DFT results

GaIn2N3 in P-3m1, No. 164, (0001) in-plane biaxial strain of +1%; GFN1-xTB (tight binding); lowest Γ-point phonon frequency excluding acoustic modes (imaginary reported as negative) 90.85 cm-1